At the r²SCAN with HSE06 band edges level, antisite As on the Cu sublattice in As1 Cu4 K1 S4 (space group P21, monoclinic) (site 2a at 0.42 0.12 0.87) shows a (0/-) thermodynamic transition level above the valence band edge of 1.39 eV, a (0/-) thermodynamic transition level below the conduction band edge of 0.85 eV, a (-/2-) thermodynamic transition level above the valence band edge of 1.54 eV and a (-/2-) thermodynamic transition level below the conduction band edge of 0.70 eV.

At the r²SCAN+rVV10 level, Fm-3m Xe(110) on top of I-42d CdSnAs2(110) shows a work of separation per unit area of 0.201 J/m², a shortest nearest-neighbour distance across the interface of 3.61 Å and an interface dipole potential step ΔV of -0.439 eV.